Crystal	Space group	Theory	Remark	Result
Hg3BeTe4	P-43m	r2SCAN meta-GGA	-	unit-cell volume 254.2 Å³; number of atoms in the cell 8; volume per atom 31.78 Å³
Zr3NiIr2Ga2Al	Amm2	r2SCAN meta-GGA	-	unit-cell volume 300.6 Å³; number of formula units Z 2
W3Fe5	P4/mmm	EAM (force field)	-	unit-cell volume (8 atoms) 103.8 Å³
MgHgSeTe	Cm	PET-OMat-S (machine-learned potential)	-	unit-cell volume 255.3 Å³; number of atoms in the cell 8
2H-WSSe	P6_3mc	PBE+D3(BJ)	-	unit-cell volume (6 atoms) 111.4 Å³
orthorhombic SiP	Cmc2_1	r2SCAN0	-	unit-cell volume (Z = 24) 1045 Å³; volume per atom 21.77 Å³
Zr2TaHfN4	P-6m2	PW91	-	unit-cell volume 93.25 Å³; number of formula units Z 1
Sn6SiGe3	Imm2	r2SCAN meta-GGA	-	unit-cell volume 589.3 Å³; number of atoms in the cell 20
Ta5Se2	P4/mnc	r2SCAN+rVV10	-	unit-cell volume (Z = 10) 1360 Å³
LaRhP	I4_1md	MS-B86bl	-	unit-cell volume 244.5 Å³; number of formula units Z 4
InGaSeTe	R3m	PBE+D3(BJ)	-	unit-cell volume (hexagonal axes) 352.2 Å³; number of formula units Z 3; volume per atom 29.35 Å³
Mg4NiRh	Cmmm	GGA-PBEsol	-	unit-cell volume (Z = 2) 200.8 Å³
AgInTe2	R-3m	r2SCAN+D4	-	unit-cell volume (hexagonal axes, Z = 3) 321.7 Å³; volume per atom 26.81 Å³
Cs2Br2ClF3	P3m1	SevenNet-l3i5+D3(BJ) (machine-learned potential)	doubtful: it relaxed to a cell whose proportions differ from the given one's by over 8%	unit-cell volume (Z = 1) 273.6 Å³
Co2Fe2O7	C2	r2SCAN+U	-	unit-cell volume (22 atoms) 291.7 Å³
Mg2VNi3Sb3	Cc	r2SCAN meta-GGA	-	unit-cell volume (36 atoms) 629.3 Å³
AuBiNb2O6	Pmm2	GGA-PBEsol	-	unit-cell volume (Z = 1) 129.8 Å³
VPt	P4/mmm	GGA-PBEsol	-	unit-cell volume (Z = 1) 27.68 Å³
Zr3Rh2Pt	P4/mmm	r2SCAN+SOC	-	unit-cell volume 108.0 Å³; number of formula units Z 1
SrAgP	P6_3/mmc	r2SCAN meta-GGA	-	unit-cell volume (6 atoms) 139.7 Å³
Ge	-	AM05	-	unit-cell volume (8 atoms) 183.6 Å³; volume per atom 22.95 Å³
YFeC	Imma	r2SCAN meta-GGA	-	unit-cell volume 190.3 Å³; number of formula units Z 4
SrY2O4	Pnma	r2SCAN+rVV10	-	unit-cell volume 405.4 Å³; number of atoms in the cell 28
Mg3Cu5	C222	GGA-PBEsol	-	unit-cell volume 222.0 Å³; number of atoms in the cell 16
Si34B2C35O	Pmm2	r2SCAN meta-GGA	-	unit-cell volume 733.7 Å³; number of atoms in the cell 72
Zr2MoRh	Fm-3m	GGA-PBEsol	-	unit-cell volume (16 atoms) 277.8 Å³; volume per atom 17.37 Å³
AsI3	P-31m	PET-OMat-S+D3(BJ) (machine-learned potential)	-	unit-cell volume (8 atoms) 295.7 Å³
K2Be(SO4)2	P1	HSE06 hybrid DFT	-	unit-cell volume (13 atoms) 199.4 Å³
CaMg5Bi3	P312	r2SCAN meta-GGA	-	unit-cell volume 2076 Å³; number of atoms in the cell 72; volume per atom 28.83 Å³
Pd6NiBi	P4/mmm	r2SCAN meta-GGA	doubtful	unit-cell volume (Z = 1) 125.2 Å³; volume per atom 15.65 Å³
Li6Mn2O7	C2/m	PBE+U	-	unit-cell volume 263.1 Å³; number of formula units Z 2
MgGe2S2Se	Immm	PET-OMat-S (machine-learned potential)	-	unit-cell volume (12 atoms) 245.2 Å³